AuAg$_4$ (R$\bar{3}$m, no. 166)
functional: EAM (force field)
unit cell volume (hexagonal axes, 15 atoms): 254.5 Å³

CuNbS$_2$ (P$\bar{3}$m1, no. 164)
functional: DFT-r2SCAN
unit-cell volume: 136.2 Å³
number of formula units Z: 2

Al$_2$GaP$_2$As (I$\bar{4}$m2, no. 119)
functional: DFT-PBEsol
conventional cell volume (12 atoms): 253.6 Å³

Ag$_2$GeSTe$_2$ (P3m1, no. 156)
functional: DFT-PBEsol
unit cell volume: 130.9 Å³
number of atoms in the cell: 6

Y$_6$Ga$_2$N (Fm$\bar{3}$m, no. 225)
functional: DFT-PBEsol
unit cell volume (36 atoms): 832.7 Å³

LiBiO$_3$ (R$\bar{3}$c, no. 167)
functional: MACE-MPA-0 (machine-learned potential)
unit cell volume (hexagonal axes, Z = 6): 374.8 Å³

CuPt-type PdAg
functional: BEEF-vdW
volume of the unit cell (hexagonal axes, 6 atoms): 101.9 Å³

Y3As2Te (P-3m1)
functional: r²SCAN+rVV10
cell volume (Z = 1): 155.5 Å³

rutile-type FeF$_2$
functional: r²SCAN+U+rVV10
cell volume V: 72.72 Å³
number of formula units Z: 2

AlGa3O6 (Cm)
functional: PET-MAD-S 1.6+D3(BJ) (machine-learned potential)
unit cell volume (20 atoms): 201.9 Å³

Ta$_2$As$_3$P (P1, no. 1)
functional: HISS
unit cell volume: 102.5 Å³
number of formula units Z: 1
volume per atom: 17.08 Å³

Cs$_4$InF$_5$ (I4, no. 79)
functional: DFT-PBEsol
unit cell volume (Z = 2): 499.2 Å³
volume per atom: 24.96 Å³

Ti4Ru6Bi2SbAs (Cm)
functional: DFT-HSE06
conventional cell volume: 464.2 Å³
number of atoms in the cell: 28

NbW$_2$MoS$_8$ (P$\bar{6}$m2, no. 187)
functional: GFN1-xTB (tight binding)
volume of the unit cell: 204.2 Å³
number of formula units Z: 1

TiCu$_2$ (Cmmm, no. 65)
functional: DFT-PBEsol
volume of the unit cell (Z = 4): 156.9 Å³
volume per atom: 13.07 Å³

hexagonal close-packed Pb
functional: PET-OMat-S (machine-learned potential)
unit cell volume: 64.89 Å³
number of atoms in the cell: 2

Sr$_2$FeRuO$_6$ (C2/m, no. 12)
functional: DFT-r2SCAN
volume of the unit cell (Z = 4): 493.2 Å³
volume per atom: 12.33 Å³

Ag$_2$BaSnS$_4$ (I222, no. 23)
functional: r²SCAN+rVV10
cell volume: 395.7 Å³
number of atoms in the cell: 16

Hf3TaN (Pm-3m)
functional: DFT (LDA)
cell volume: 83.31 Å³
number of formula units Z: 1

epsilon-NbN (P63/mmc)
functional: PET-OMAD-S (machine-learned potential)
cell volume: 84.94 Å³
number of formula units Z: 4

hcp Sc (P63/mmc)
functional: DFT-PBE
conventional cell volume (2 atoms): 49.18 Å³
volume per atom: 24.59 Å³

AlWO$_5$ (Pmm2, no. 25)
functional: r²SCAN+rVV10
volume of the unit cell: 335.2 Å³
number of formula units Z: 4
volume per atom: 11.97 Å³

BeZnS$_2$ (P3m1, no. 156)
functional: DFT-PBEsol
unit cell volume (4 atoms): 66.60 Å³

SrMgFeF$_6$ (P$\bar{3}$1c, no. 163)
functional: PBE+U
unit cell volume: 265.3 Å³
number of formula units Z: 2
volume per atom: 14.74 Å³